Computed values

r2SCAN predicts that CoAu2Zn5 (I4/mmm) has an energy above the ground-state hull of 63 meV/atom, a cohesive energy of the solid of 2.47 eV/atom, a total density of states (TDOS) at EF of 0.23 per eV per atom, a Sommerfeld constant without mass enhancement of 4.32 mJ/(mol K²), a mass density of 11.29 g/cc and a DFT+SOC formation energy of -0.106 eV/atom.
r2SCAN gives Ce5Th3N8 (R-3m) an energy above the ground-state hull of 2 meV/atom, a cohesive energy of the solid of 6.48 eV/atom, a total density of states (TDOS) at EF of 0.75 per eV per atom, a Sommerfeld constant without mass enhancement of 28.2 mJ/(mol K²), a mass density of 9.24 g/cc and a DFT+SOC formation energy of -1.729 eV/atom.
r2SCAN predicts that Mg8PtAu2 (C2/m) has an energy above the ground-state hull of 26 meV/atom, a cohesive energy of the solid of 2.88 eV/atom, a total density of states (TDOS) at EF of 0.33 per eV per atom, a Sommerfeld constant without mass enhancement of 8.6 mJ/(mol K²), a mass density of 6.17 g/cc and a DFT+SOC formation energy of -0.502 eV/atom.
r2SCAN+rVV10 gives Na2LiGaSb2 (Ibam) an energy above the ground-state hull of 24 meV/atom, a cohesive energy of the solid of 2.61 eV/atom, a total density of states (TDOS) at EF of 0.02 per eV per atom, a Sommerfeld constant without mass enhancement of 0.30 mJ/(mol K²), a mass density of 4.06 g/cc and a DFT+SOC formation energy of -0.527 eV/atom.
r2SCAN gives Ca6Al2NF (Fm-3m) an energy above the ground-state hull of 1 meV/atom, a cohesive energy of the solid of 3.57 eV/atom, a total density of states (TDOS) at EF of 0.66 per eV per atom, a Sommerfeld constant without mass enhancement of 15.5 mJ/(mol K²) and a mass density of 2.31 g/cc.
r2SCAN gives HfMnRuIr (F-43m) an energy above the ground-state hull of 29 meV/atom, a cohesive energy of the solid of 6.39 eV/atom, a total density of states (TDOS) at EF of 0.87 per eV per atom, a Sommerfeld constant without mass enhancement of 8.16 mJ/(mol K²), a mass density of 14.05 g/cc and a DFT+SOC formation energy of -0.640 eV/atom.
r2SCAN gives BaLa4Al5 (P4/mmm) an energy above the ground-state hull of 133 meV/atom, a cohesive energy of the solid of 3.88 eV/atom, a total density of states (TDOS) at EF of 0.42 per eV per atom, a Sommerfeld constant without mass enhancement of 9.9 mJ/(mol K²) and a mass density of 4.71 g/cc.
r2SCAN predicts that Ag2Zn3 (C2/m) has an energy above the ground-state hull of 27 meV/atom, a cohesive energy of the solid of 2.05 eV/atom, a total density of states (TDOS) at EF of 0.21 per eV per atom, a Sommerfeld constant without mass enhancement of 2.50 mJ/(mol K²) and a mass density of 8.99 g/cc.
r2SCAN gives Pd6PtCu (P4/mmm) an energy above the ground-state hull of 17 meV/atom, a cohesive energy of the solid of 4.31 eV/atom, a total density of states (TDOS) at EF of 1.22 per eV per atom, a Sommerfeld constant without mass enhancement of 22.96 mJ/(mol K²), a mass density of 12.76 g/cc and a DFT+SOC formation energy of -0.038 eV/atom.
r2SCAN predicts that Hf6Zr3O (Cmc21) has an energy above the ground-state hull of 21 meV/atom, a cohesive energy of the solid of 6.40 eV/atom, a total density of states (TDOS) at EF of 0.51 per eV per atom, a Sommerfeld constant without mass enhancement of 12.0 mJ/(mol K²), a mass density of 10.92 g/cc and a DFT+SOC formation energy of -0.596 eV/atom.
r2SCAN predicts that Hf4CoCuP2 (Pm) has an energy above the ground-state hull of 16 meV/atom, a cohesive energy of the solid of 6.00 eV/atom, a total density of states (TDOS) at EF of 0.48 per eV per atom, a Sommerfeld constant without mass enhancement of 9.12 mJ/(mol K²), a mass density of 11.48 g/cc and a DFT+SOC formation energy of -0.899 eV/atom.
r2SCAN gives Ca7Pt2Au2 (Imm2) an energy above the ground-state hull of 22 meV/atom, a cohesive energy of the solid of 3.75 eV/atom, a total density of states (TDOS) at EF of 0.42 per eV per atom, a Sommerfeld constant without mass enhancement of 10.9 mJ/(mol K²), a mass density of 5.93 g/cc and a DFT+SOC formation energy of -0.753 eV/atom.
r2SCAN predicts that V4Cr5Al (P4/mmm) has an energy above the ground-state hull of 89 meV/atom, a cohesive energy of the solid of 3.99 eV/atom, a total density of states (TDOS) at EF of 0.82 per eV per atom, a Sommerfeld constant without mass enhancement of 19.3 mJ/(mol K²) and a mass density of 6.20 g/cc.
r2SCAN gives TiAuZn2 (F-43m) an energy above the ground-state hull of 46 meV/atom, a cohesive energy of the solid of 3.04 eV/atom, a total density of states (TDOS) at EF of 0.47 per eV per atom, a Sommerfeld constant without mass enhancement of 4.40 mJ/(mol K²), a mass density of 10.16 g/cc and a DFT+SOC formation energy of -0.300 eV/atom.
r2SCAN gives V3WIr4 (Pmmm) an energy above the ground-state hull of 50 meV/atom, a cohesive energy of the solid of 6.79 eV/atom, a total density of states (TDOS) at EF of 0.85 per eV per atom, a Sommerfeld constant without mass enhancement of 16.16 mJ/(mol K²), a mass density of 16.38 g/cc and a DFT+SOC formation energy of -0.477 eV/atom.
r2SCAN gives ScPd2Cu (P4/mmm) an energy above the ground-state hull of 4 meV/atom, a cohesive energy of the solid of 4.74 eV/atom, a total density of states (TDOS) at EF of 0.25 per eV per atom, a Sommerfeld constant without mass enhancement of 2.32 mJ/(mol K²) and a mass density of 8.92 g/cc.
r2SCAN predicts that La4SnSi (P21/m) has an energy above the ground-state hull of 62 meV/atom, a cohesive energy of the solid of 4.57 eV/atom, a total density of states (TDOS) at EF of 0.89 per eV per atom, a Sommerfeld constant without mass enhancement of 12.66 mJ/(mol K²), a mass density of 6.21 g/cc and a DFT+SOC formation energy of -0.634 eV/atom.
r2SCAN gives YSc3Al8 (R3m) an energy above the ground-state hull of 7 meV/atom, a cohesive energy of the solid of 4.28 eV/atom, a total density of states (TDOS) at EF of 0.57 per eV per atom, a Sommerfeld constant without mass enhancement of 16.1 mJ/(mol K²) and a mass density of 3.28 g/cc.
r2SCAN gives MgCu6In (Amm2) an energy above the ground-state hull of 69 meV/atom, a cohesive energy of the solid of 3.46 eV/atom, a total density of states (TDOS) at EF of 0.31 per eV per atom, a Sommerfeld constant without mass enhancement of 5.92 mJ/(mol K²) and a mass density of 8.05 g/cc.
r2SCAN predicts that Y3Ru3Ga (Cmcm) has an energy above the ground-state hull of 15 meV/atom, a cohesive energy of the solid of 5.32 eV/atom, a total density of states (TDOS) at EF of 0.61 per eV per atom, a Sommerfeld constant without mass enhancement of 10.08 mJ/(mol K²) and a mass density of 7.35 g/cc.
r2SCAN predicts that Nb5Rh4Pd (P4/mmm) has an energy above the ground-state hull of 13 meV/atom, a cohesive energy of the solid of 6.23 eV/atom, a total density of states (TDOS) at EF of 0.80 per eV per atom, a Sommerfeld constant without mass enhancement of 18.8 mJ/(mol K²) and a mass density of 10.37 g/cc.
r2SCAN gives Sc3Hf5 (Pmm2) an energy above the ground-state hull of 16 meV/atom, a cohesive energy of the solid of 5.48 eV/atom, a total density of states (TDOS) at EF of 0.87 per eV per atom, a Sommerfeld constant without mass enhancement of 16.48 mJ/(mol K²), a mass density of 9.25 g/cc and a DFT+SOC formation energy of 0.009 eV/atom.
r2SCAN gives MgGaAl6 (Amm2) an energy above the ground-state hull of 66 meV/atom, a cohesive energy of the solid of 3.24 eV/atom, a total density of states (TDOS) at EF of 0.33 per eV per atom, a Sommerfeld constant without mass enhancement of 6.24 mJ/(mol K²) and a mass density of 3.19 g/cc.
r2SCAN predicts that ZrPd2In2 (Pmmn) has an energy above the ground-state hull of 43 meV/atom, a cohesive energy of the solid of 4.35 eV/atom, a total density of states (TDOS) at EF of 0.41 per eV per atom, a Sommerfeld constant without mass enhancement of 4.80 mJ/(mol K²) and a mass density of 8.76 g/cc.